DFT results

According to DFT-r2SCAN, Y5RhZn4 intermetallic (P4/mmm) has an Y 4d projected DOS at the Fermi level (states/eV per Y atom) of 1.06, a Rh 4d projected DOS at the Fermi level (states/eV per Rh atom) of 0.44 and a Zn 3d projected DOS at the Fermi level (states/eV per Zn atom) of 0.020.
At the DFT-r2SCAN level, La5Sn3 intermetallic (P63/mcm) shows a La 5d projected DOS at the Fermi level (states/eV per La atom) of 0.73, a La 4f projected DOS at the Fermi level (states/eV per La atom) of 0.055, a Sn 5s projected DOS at the Fermi level (states/eV per Sn atom) of 0.005 and a Sn 5p projected DOS at the Fermi level (states/eV per Sn atom) of 0.10.
At the DFT-r2SCAN level, Ni7Rh2Cu2 intermetallic (P-1) shows a Ni 3d projected DOS at the Fermi level (states/eV per Ni atom) of 1.03, a Rh 4d projected DOS at the Fermi level (states/eV per Rh atom) of 0.92 and a Cu 3d projected DOS at the Fermi level (states/eV per Cu atom) of 0.26.
According to DFT-r2SCAN, ordered CaAuIn0.5Al1.5 (Cm) has a Ca 3d projected DOS at the Fermi level (states/eV per Ca atom) of 0.33, an Au 5d projected DOS at the Fermi level (states/eV per Au atom) of 0.047, an In 5s projected DOS at the Fermi level (states/eV per In atom) of 0.030, an In 5p projected DOS at the Fermi level (states/eV per In atom) of 0.30 and an Al 3p projected DOS at the Fermi level (states/eV per Al atom) of 0.28.
At the DFT-r2SCAN level, Sc3P (scandium phosphide) (Pnma) shows a Sc 3d projected DOS at the Fermi level (states/eV per Sc atom) of 0.63 and a P 3p projected DOS at the Fermi level (states/eV per P atom) of 0.029.
At the DFT-r2SCAN level, Mg3Ag4 (I4/mmm) shows an Ag 4d projected DOS at the Fermi level (states/eV per Ag atom) of 0.028.
According to DFT-r2SCAN, La4Co2Ag (Cmcm) has a La 5d projected DOS at the Fermi level (states/eV per La atom) of 0.79, a La 4f projected DOS at the Fermi level (states/eV per La atom) of 0.068, a Co 3d projected DOS at the Fermi level (states/eV per Co atom) of 0.47 and an Ag 4d projected DOS at the Fermi level (states/eV per Ag atom) of 0.030.
At the r2SCAN+rVV10 level, LaAsSe (Cmce) shows a La 5d projected DOS at the Fermi level (states/eV per La atom) of 0.00, a La 4f projected DOS at the Fermi level (states/eV per La atom) of 0.00, an As 4s projected DOS at the Fermi level (states/eV per As atom) of 0.00, an As 4p projected DOS at the Fermi level (states/eV per As atom) of 0.001 and a Se 4p projected DOS at the Fermi level (states/eV per Se atom) of 0.001.
According to r2SCAN+U, AgNi2O4 (R-3m) has an Ag 4d projected DOS at the Fermi level (states/eV per Ag atom) of 0.47, a Ni 3d projected DOS at the Fermi level (states/eV per Ni atom) of 0.28 and an O 2p projected DOS at the Fermi level (states/eV per O atom) of 0.45.
At the DFT-r2SCAN level, AgZn6Ga2 intermetallic (Immm) shows an Ag 4d projected DOS at the Fermi level (states/eV per Ag atom) of 0.037, a Zn 3d projected DOS at the Fermi level (states/eV per Zn atom) of 0.007, a Ga 4s projected DOS at the Fermi level (states/eV per Ga atom) of 0.044 and a Ga 4p projected DOS at the Fermi level (states/eV per Ga atom) of 0.40.
At the DFT-r2SCAN level, LaCuAg intermetallic (C2/m) shows a La 5d projected DOS at the Fermi level (states/eV per La atom) of 1.07, a La 4f projected DOS at the Fermi level (states/eV per La atom) of 0.14, a Cu 3d projected DOS at the Fermi level (states/eV per Cu atom) of 0.069 and an Ag 4d projected DOS at the Fermi level (states/eV per Ag atom) of 0.037.
According to DFT-r2SCAN, LaMg3Ni2 intermetallic (C2/m) has a La 5d projected DOS at the Fermi level (states/eV per La atom) of 0.78, a La 4f projected DOS at the Fermi level (states/eV per La atom) of 0.083 and a Ni 3d projected DOS at the Fermi level (states/eV per Ni atom) of 0.37.
According to DFT-r2SCAN, CaAg4Si2 (calcium silver silicide) (Cmmm) has a Ca 3d projected DOS at the Fermi level (states/eV per Ca atom) of 0.28, an Ag 4d projected DOS at the Fermi level (states/eV per Ag atom) of 0.056 and a Si 3p projected DOS at the Fermi level (states/eV per Si atom) of 0.40.
At the DFT-r2SCAN level, YIrB4 (Cmmm) shows an Y 4d projected DOS at the Fermi level (states/eV per Y atom) of 0.17, an Ir 5d projected DOS at the Fermi level (states/eV per Ir atom) of 0.38 and a B 2p projected DOS at the Fermi level (states/eV per B atom) of 0.11.
According to r2SCAN+rVV10, Ba2Au4InBi3 intermetallic (P-4m2) has a Ba 5d projected DOS at the Fermi level (states/eV per Ba atom) of 0.30, an Au 5d projected DOS at the Fermi level (states/eV per Au atom) of 0.096, an In 5s projected DOS at the Fermi level (states/eV per In atom) of 0.13, an In 5p projected DOS at the Fermi level (states/eV per In atom) of 0.51, a Bi 6s projected DOS at the Fermi level (states/eV per Bi atom) of 0.020 and a Bi 6p projected DOS at the Fermi level (states/eV per Bi atom) of 0.43.
At the DFT-r2SCAN level, YNi4ZnGa2 intermetallic (R-3m) shows an Y 4d projected DOS at the Fermi level (states/eV per Y atom) of 0.85, a Ni 3d projected DOS at the Fermi level (states/eV per Ni atom) of 0.49, a Zn 3d projected DOS at the Fermi level (states/eV per Zn atom) of 0.014, a Ga 4s projected DOS at the Fermi level (states/eV per Ga atom) of 0.044 and a Ga 4p projected DOS at the Fermi level (states/eV per Ga atom) of 0.39.